Simulation summary

When orthorhombic ZnGeN₂ is calculated with vdW-DF2, the volume of the conventional unit cell (16 atoms) is 200.5 Å³ and the volume per atom is 12.53 Å³.
We ran SevenNet-0 (machine-learned potential) on Ca3ZnCu2O6 (P2/m) and found that its volume of the conventional unit cell is 145.9 Å³, its number of atoms in the cell is 12 and its volume per atom is 12.16 Å³.
When orthorhombic Hg₄SSe₂Te (Pmm2, No. 25) is calculated with DFT-LDA, the volume of the conventional unit cell is 228.5 Å³ and the number of formula units Z is 1.
When Ti2TaNbRu4 (Pmmm) is calculated with AM05, the volume of the conventional unit cell (8 atoms) is 117.7 Å³.